Computed values

Within r2SCAN, Li4Lu2O5 (Cmmm) is found to have a shear modulus of 77 GPa and a Young's modulus of 190 GPa.
Within PBEsol, Zr18Mo8B3 (C2/m) is found to have a shear modulus of 43 GPa and a Young's modulus of 116 GPa.
Within r²SCAN+U, Sr3MnSb2O9 (P-3m1) is found to have a shear modulus of 75.1 GPa, a Young's modulus of 192 GPa, a Poisson ratio of 0.28, a ρ of 5.94 g/cm³, a modulus of hydrostatic compression of 147 GPa and an A^U of 0.03.
Within r2SCAN, SrPd4Al8 (I4/mmm) is found to have a shear modulus of 73.0 GPa, a Young's modulus of 182 GPa, a Poisson ratio of 0.25, a ρ of 5.64 g/cm³, a modulus of hydrostatic compression of 119 GPa and an A^U of 0.18.
Within r²SCAN+U, Pb3Fe2F12 (P-1) is found to have a shear modulus of 24 GPa and a Young's modulus of 60 GPa.
Mn3Fe2Si3 (P63/mcm) was studied in r2SCAN, where its shear modulus equals 90.3 GPa, its Young's modulus equals 228 GPa, its Poisson ratio equals 0.26, its ρ equals 6.15 g/cm³, its modulus of hydrostatic compression equals 161 GPa and its A^U equals 0.59.
Within r2SCAN, HoRhIn (P-62m) is found to have a shear modulus of 31.2 GPa, a Young's modulus of 85.6 GPa, a Poisson ratio of 0.37, a ρ of 10.2 g/cm³, a modulus of hydrostatic compression of 109 GPa and an A^U of 0.59.
Within r²SCAN+U, Sr3La2CoFe4O15 (R-3m) is found to have a shear modulus of 98.7 GPa, a Young's modulus of 249 GPa, a Poisson ratio of 0.26, a ρ of 6.11 g/cm³, a modulus of hydrostatic compression of 174 GPa and an A^U of 0.06.